Ce3CaRb3S8 (R-3m) by r2SCAN+rVV10 => density of states at the Fermi level 0.93 per eV per atom
Nb3WTe7Se (R3m) by r2SCAN+rVV10 => density of states at the Fermi level 0.31 per eV per atom